Calculated properties

compound, space group, case, method, remark, energy of substitution [eV]
YAgS2, P2/m, "mercury substituting for silver (HgAg), 1/8 substitution", r2SCAN, doubtful: it includes the strain energy of another functional's geometry, 1.00
V2Rh9Al, P4/mmm, "Zn substituting for Al, 1 in 4", r2SCAN+SOC, -, 1.38
Hf2TaMoSi2, Pmc2_1, "zirconium substituting for tantalum (ZrTa), 1/4 substitution", r2SCAN+D3(BJ), -, 0.41
Ni5Si3, P6_3/mcm, "iron substituting for nickel (FeNi) (8-fold site), 1/20 substitution", PBEsol, -, 0.08
ordered InP0.125As0.875, Cm, "selenium substituting for arsenic (SeAs) (site 4 of 7), 1/21 substitution", PBEsol, doubtful, -0.21
Cu2ZnSnS4, I-42m, "Mo substituting for Zn, 1 in 5", r2SCAN, -, 2.32
Ti4MoRu3, P4/mmm, "hafnium substituting for titanium (HfTi) (next to 8 Ru), 1/16 substitution", PBEsol, -, 0.21
CaPt2AuO6, C2/m, "fluorine substituting for oxygen (FO) (3-fold site), 1/18 substitution", mBEEF, doubtful: it includes the strain energy of another functional's geometry, 0.36
Ge2As2Te5, P-3m1, "cadmium substituting for germanium (CdGe), 1/8 substitution", HSE06, doubtful: it includes the strain energy of another functional's geometry, -0.58
4H-silicon carbide, -, "selenium substituting for silicon (SeSi) (site 2 of 2), 1/16 substitution", HSE06, doubtful: it includes the strain energy of another functional's geometry, 6.95
A15 V3Au, -, "indium substituting for gold (In_Au), 1/8 substitution", MS-PBEl, doubtful: it includes the strain energy of another functional's geometry, 0.84
In4As3Sb, P1, "Se substituting for Sb, 1 in 4", r2SCAN+SOC, doubtful: it includes the strain energy of another functional's geometry, -0.34